Calculated properties

## V3O5 (P2/c), (001) surface
DFT-r2SCAN results
electron work function: 4.8 eV

## Cu4ZnAl (Pmmn), (001) surface
DFT-r2SCAN results
electron work function: 4.5 eV

## ordered Hf0.8Ti0.2N(110) surface (I4/m), terminated by HfN over HfN, HfN and TiN
DFT-r2SCAN results
electron work function: 2.9 eV

## C15b MgCu4Sn(111) surface, terminated by a half layer of Sn over Cu
DFT-r2SCAN results
electron work function: 4.3 eV

## Au6 In1 Pd1(112) surface (I4/mmm)
DFT-r2SCAN results
electron work function: 4.9 eV

## manganese aluminum germanide(013) surface (Pnma), terminated by MnAlGe over MnAlGe
DFT-r2SCAN results
electron work function: 4.3 eV

## Rh2 Si1(100) surface (Pnma), 5.4 Å slab
DFT-HSE06 results
electron work function: 4.4 eV

## Al2 Pd2 Pt3(110) surface (Ibam)
DFT-r2SCAN results
electron work function: 4.8 eV